DFT results

isotropic Eliashberg theory in r2SCAN gives TiAs2 (titanium diarsenide) (No. 58) a superconducting temperature by isotropic Eliashberg theory in r2SCAN of 0.0 K.